DFT results

| formula | space group | case | theory | electronic density of states near the Fermi level (within about 0.2 eV) [states/eV per atom] |
|---|---|---|---|---|
| (1 1 0) Ti₃Cu₂ surface | I4/mmm, No. 139 | 8.7 Å film | LDA | 1.055 |